DFT results

Within HSE06, Zn2AlO2N (Cmc2_1) is found to have a total magnetic moment of 0.00 μB per formula unit. HfGa4 (P4/mmm) was studied in PBE, where its total magnetic moment equals 0.00 μB per formula unit. tetragonal KCuF3 (I4/mcm) was studied in r2SCAN+U (remark: in its own antiferromagnetic order), where its total magnetic moment equals 0.00 μB per formula unit. BaCu2Sb2 (I4/mmm) was studied in r2SCAN, where its total magnetic moment equals 0.00 μB per formula unit. TiSbTe4 (P3) was studied in r2SCAN+rVV10 (remark: the magnetic order is undecided), where its total magnetic moment equals 0.03 μB per formula unit. Li2SnO3 (C2/m) was studied in r2SCAN+rVV10, where its total magnetic moment equals 0.00 μB per formula unit. Within HSE06, Nb4V4Ru4Al3Ga (P-43m) (remark: another spin order may be lower) is found to have a total magnetic moment of 12.00 μB per formula unit. Within HSE06, HfAl4C4 (P-3m1) is found to have a total magnetic moment of 0.00 μB per formula unit. tetragonal Fe2B (I4/mcm) was studied in r2SCAN, where its total magnetic moment equals 4.64 μB per formula unit. Within PBE, V5CP3 (P63/mcm) is found to have a total magnetic moment of 0.00 μB per formula unit. Within PBEsol, Heusler Co2TiSn (Fm-3m) is found to have a total magnetic moment of 1.99 μB per formula unit. LiThFeH5 (P-4m2) was studied in r2SCAN, where its total magnetic moment equals 0.00 μB per formula unit.